Calculated properties

Q: What does a learned potential, harmonic, on a structure that the potential relaxed and DFT didn't give for In₂AlAsSe₃ (No. 8)?
A: The upper-to-lower edge frequency ratio of the lowest phonon band gap (machine-learning potential, 1 if no gap) is 1.07, the vibrational zero-point energy calculated with a machine learning force field is 31.4 meV/atom and the MLIP vibrational entropy S_vib at 298 K is 254.1 J/(mol K).

Task: estimate the a learned potential, harmonic, on a structure that the potential relaxed and DFT didn't result for FeBi₂ (No. 140).
Answer: upper-to-lower edge frequency ratio of the lowest phonon band gap (machine-learning potential, 1 if no gap) 1, vibrational zero-point energy calculated with a machine learning force field 15.1 meV/atom and MLIP vibrational entropy S_vib at 298 K 151.8 J/(mol K)

Task: estimate the PET-OMat, harmonic, on a structure that the potential relaxed and DFT didn't result for BaCoInO4 (P21).
Answer: upper-to-lower edge frequency ratio of the lowest phonon band gap (machine-learning potential, 1 if no gap) 1.09, vibrational zero-point energy calculated with a machine learning force field 48.4 meV/atom and MLIP vibrational entropy S_vib at 298 K 182.0 J/(mol K)

Q: What does PET-MAD, harmonic, on a structure that the potential relaxed and DFT didn't give for Cu₂Zn₃O₄ (No. 29)?
A: The upper-to-lower edge frequency ratio of the lowest phonon band gap (machine-learning potential, 1 if no gap) is 1.15, the vibrational zero-point energy calculated with a machine learning force field is 55.8 meV/atom and the MLIP vibrational entropy S_vib at 298 K is 222.3 J/(mol K).

Q: What does a learned potential, harmonic, on a structure that the potential relaxed and DFT didn't give for LaCO (C2/m)?
A: The upper-to-lower edge frequency ratio of the lowest phonon band gap (machine-learning potential, 1 if no gap) is 3.55, the vibrational zero-point energy calculated with a machine learning force field is 64.8 meV/atom and the MLIP vibrational entropy S_vib at 298 K is 69.9 J/(mol K).

Q: What does a learned potential, harmonic, on a structure that the potential relaxed and DFT didn't give for CaMg₇V₈O₁₆ (No. 2)?
A: The upper-to-lower edge frequency ratio of the lowest phonon band gap (machine-learning potential, 1 if no gap) is 1, the vibrational zero-point energy calculated with a machine learning force field is 68.5 meV/atom and the MLIP vibrational entropy S_vib at 298 K is 502 J/(mol K).

Task: estimate the a learned potential, harmonic, on a structure that the potential relaxed and DFT didn't result for LaBiAl₂O₆ (No. 146).
Answer: upper-to-lower edge frequency ratio of the lowest phonon band gap (machine-learning potential, 1 if no gap) 1.03, vibrational zero-point energy calculated with a machine learning force field 69.6 meV/atom and MLIP vibrational entropy S_vib at 298 K 187 J/(mol K)

Task: estimate the PET-OMat, harmonic, on a structure that the potential relaxed and DFT didn't result for YFeSc₂O₆ (No. 7).
Answer: upper-to-lower edge frequency ratio of the lowest phonon band gap (machine-learning potential, 1 if no gap) 1, vibrational zero-point energy calculated with a machine learning force field 62.1 meV/atom and MLIP vibrational entropy S_vib at 298 K 188 J/(mol K)

Q: What does a learned potential, harmonic, on a structure that the potential relaxed and DFT didn't give for Cu₂Ti₂GeO₈ (No. 12)?
A: The upper-to-lower edge frequency ratio of the lowest phonon band gap (machine-learning potential, 1 if no gap) is 1, the vibrational zero-point energy calculated with a machine learning force field is 73.1 meV/atom and the MLIP vibrational entropy S_vib at 298 K is 220 J/(mol K).

Task: estimate the a learned potential, harmonic, on a structure that the potential relaxed and DFT didn't result for Al₄Se₃S₂ (No. 12) (element: Al).
Answer: upper-to-lower edge frequency ratio of the lowest phonon band gap (machine-learning potential, 1 if no gap) 1, vibrational zero-point energy calculated with a machine learning force field 37.7 meV/atom, MLIP vibrational entropy S_vib at 298 K 261.0 J/(mol K), MLIP-predicted mean aluminum phonon frequency 233 cm-1 and rms displacement of Al along one axis at 298 K from a machine-learned potential 0.099 Å

Task: estimate the PET-MAD, harmonic, on a structure that the potential relaxed and DFT didn't result for Sr₂Lu₂O₅ (No. 55).
Answer: upper-to-lower edge frequency ratio of the lowest phonon band gap (machine-learning potential, 1 if no gap) 1.03, vibrational zero-point energy calculated with a machine learning force field 49.1 meV/atom and MLIP vibrational entropy S_vib at 298 K 225.9 J/(mol K)

Q: What does PET-OMat, harmonic, on a structure that the potential relaxed and DFT didn't give for Cu3Zn2O5 (C2)?
A: The upper-to-lower edge frequency ratio of the lowest phonon band gap (machine-learning potential, 1 if no gap) is 1, the vibrational zero-point energy calculated with a machine learning force field is 54.9 meV/atom and the MLIP vibrational entropy S_vib at 298 K is 232 J/(mol K).

Task: estimate the a learned potential, harmonic, on a structure that the potential relaxed and DFT didn't result for BaMgZnS₃ (No. 31).
Answer: upper-to-lower edge frequency ratio of the lowest phonon band gap (machine-learning potential, 1 if no gap) 1, vibrational zero-point energy calculated with a machine learning force field 36.2 meV/atom and MLIP vibrational entropy S_vib at 298 K 192.6 J/(mol K)

Task: estimate the PET-MAD, harmonic, on a structure that the potential relaxed and DFT didn't result for BaPdAl₂O₅ (No. 63).
Answer: upper-to-lower edge frequency ratio of the lowest phonon band gap (machine-learning potential, 1 if no gap) 1.15, vibrational zero-point energy calculated with a machine learning force field 72.8 meV/atom and MLIP vibrational entropy S_vib at 298 K 169.2 J/(mol K)

Q: What does a learned potential, harmonic, on a structure that the potential relaxed and DFT didn't give for AlVO₃ (No. 148)?
A: The upper-to-lower edge frequency ratio of the lowest phonon band gap (machine-learning potential, 1 if no gap) is 1, the vibrational zero-point energy calculated with a machine learning force field is 81.3 meV/atom and the MLIP vibrational entropy S_vib at 298 K is 65.0 J/(mol K).

Task: estimate the a learned potential, harmonic, on a structure that the potential relaxed and DFT didn't result for Na₄CaFe₃P₄O₁₆ (No. 6).
Answer: upper-to-lower edge frequency ratio of the lowest phonon band gap (machine-learning potential, 1 if no gap) 1.04, vibrational zero-point energy calculated with a machine learning force field 81.6 meV/atom and MLIP vibrational entropy S_vib at 298 K 524 J/(mol K)

Q: What does PET-MAD, harmonic, on a structure that the potential relaxed and DFT didn't give for YMo₂N₃ (No. 147)?
A: The upper-to-lower edge frequency ratio of the lowest phonon band gap (machine-learning potential, 1 if no gap) is 1.38, the vibrational zero-point energy calculated with a machine learning force field is 70.3 meV/atom and the MLIP vibrational entropy S_vib at 298 K is 105.0 J/(mol K).

Task: estimate the PET-OMat, harmonic, on a structure that the potential relaxed and DFT didn't result for FeZrF7 (Immm).
Answer: upper-to-lower edge frequency ratio of the lowest phonon band gap (machine-learning potential, 1 if no gap) 1, vibrational zero-point energy calculated with a machine learning force field 53.1 meV/atom and MLIP vibrational entropy S_vib at 298 K 203.4 J/(mol K)

Task: estimate the PET-MAD, harmonic, on a structure that the potential relaxed and DFT didn't result for HfNb2O5 (P-1).
Answer: upper-to-lower edge frequency ratio of the lowest phonon band gap (machine-learning potential, 1 if no gap) 1.03, vibrational zero-point energy calculated with a machine learning force field 60.9 meV/atom and MLIP vibrational entropy S_vib at 298 K 165.6 J/(mol K)

Task: estimate the a learned potential, harmonic, on a structure that the potential relaxed and DFT didn't result for Y₂Au₆Si₃ (No. 189).
Answer: upper-to-lower edge frequency ratio of the lowest phonon band gap (machine-learning potential, 1 if no gap) 1.4, vibrational zero-point energy calculated with a machine learning force field 28.9 meV/atom and MLIP vibrational entropy S_vib at 298 K 430 J/(mol K)

Task: estimate the PET-MAD, harmonic, on a structure that the potential relaxed and DFT didn't result for Sr₃ScInSb₄ (No. 58).
Answer: upper-to-lower edge frequency ratio of the lowest phonon band gap (machine-learning potential, 1 if no gap) 1.04, vibrational zero-point energy calculated with a machine learning force field 20.5 meV/atom and MLIP vibrational entropy S_vib at 298 K 389.7 J/(mol K)

Q: What does a learned potential, harmonic, on a structure that the potential relaxed and DFT didn't give for Sc₂Si₃O₉ (No. 193)?
A: The upper-to-lower edge frequency ratio of the lowest phonon band gap (machine-learning potential, 1 if no gap) is 1.15, the vibrational zero-point energy calculated with a machine learning force field is 94.3 meV/atom and the MLIP vibrational entropy S_vib at 298 K is 197 J/(mol K).

Task: estimate the a learned potential, harmonic, on a structure that the potential relaxed and DFT didn't result for ScZr₂Bi (No. 63).
Answer: upper-to-lower edge frequency ratio of the lowest phonon band gap (machine-learning potential, 1 if no gap) 1, vibrational zero-point energy calculated with a machine learning force field 25.5 meV/atom and MLIP vibrational entropy S_vib at 298 K 151.6 J/(mol K)

Measurements on Ga2S3 (Cc) find a standard entropy of 139.8 J/(mol K) (298 K).
Task: estimate the a learned potential, harmonic, on a structure that the potential relaxed and DFT didn't result for α′-gallium(III) sulfide (Ga2S3) (No. 9).
Answer: upper-to-lower edge frequency ratio of the lowest phonon band gap (machine-learning potential, 1 if no gap) 1.31, vibrational zero-point energy calculated with a machine learning force field 44.0 meV/atom and MLIP vibrational entropy S_vib at 298 K 138.5 J/(mol K)

Task: estimate the PET-MAD, harmonic, on a structure that the potential relaxed and DFT didn't result for AlSnAsO4 (Pmc21).
Answer: upper-to-lower edge frequency ratio of the lowest phonon band gap (machine-learning potential, 1 if no gap) 1, vibrational zero-point energy calculated with a machine learning force field 68.1 meV/atom and MLIP vibrational entropy S_vib at 298 K 135.8 J/(mol K)

Q: What does PET-MAD, harmonic, on a structure that the potential relaxed and DFT didn't give for AgBi₂SbO₆ (No. 60)?
A: The upper-to-lower edge frequency ratio of the lowest phonon band gap (machine-learning potential, 1 if no gap) is 1, the vibrational zero-point energy calculated with a machine learning force field is 54.5 meV/atom and the MLIP vibrational entropy S_vib at 298 K is 270 J/(mol K).

Task: estimate the PET-MAD, harmonic, on a structure that the potential relaxed and DFT didn't result for CaMo₃P (No. 164).
Answer: upper-to-lower edge frequency ratio of the lowest phonon band gap (machine-learning potential, 1 if no gap) 1.09, vibrational zero-point energy calculated with a machine learning force field 33.3 meV/atom and MLIP vibrational entropy S_vib at 298 K 154.5 J/(mol K)

Q: What does a learned potential, harmonic, on a structure that the potential relaxed and DFT didn't give for CsMnVO₄ (No. 148)?
A: The upper-to-lower edge frequency ratio of the lowest phonon band gap (machine-learning potential, 1 if no gap) is 1.02, the vibrational zero-point energy calculated with a machine learning force field is 61.6 meV/atom and the MLIP vibrational entropy S_vib at 298 K is 169.4 J/(mol K).

Task: estimate the a learned potential, harmonic, on a structure that the potential relaxed and DFT didn't result for ZnO3H4 (P1).
Answer: upper-to-lower edge frequency ratio of the lowest phonon band gap (machine-learning potential, 1 if no gap) 1.1, vibrational zero-point energy calculated with a machine learning force field 194.0 meV/atom and MLIP vibrational entropy S_vib at 298 K 112.8 J/(mol K)

Task: estimate the a learned potential, harmonic, on a structure that the potential relaxed and DFT didn't result for Ti4Nb2GaAlH2 (C2).
Answer: upper-to-lower edge frequency ratio of the lowest phonon band gap (machine-learning potential, 1 if no gap) 2.86, vibrational zero-point energy calculated with a machine learning force field 78.4 meV/atom and MLIP vibrational entropy S_vib at 298 K 225 J/(mol K)

Task: estimate the a learned potential, harmonic, on a structure that the potential relaxed and DFT didn't result for BaTi2PdAs4 (P-1).
Answer: upper-to-lower edge frequency ratio of the lowest phonon band gap (machine-learning potential, 1 if no gap) 1, vibrational zero-point energy calculated with a machine learning force field 29.6 meV/atom and MLIP vibrational entropy S_vib at 298 K 276.8 J/(mol K)

Task: estimate the PET-MAD, harmonic, on a structure that the potential relaxed and DFT didn't result for NbZn (No. 123).
Answer: upper-to-lower edge frequency ratio of the lowest phonon band gap (machine-learning potential, 1 if no gap) 1, vibrational zero-point energy calculated with a machine learning force field 30.1 meV/atom and MLIP vibrational entropy S_vib at 298 K 67.2 J/(mol K)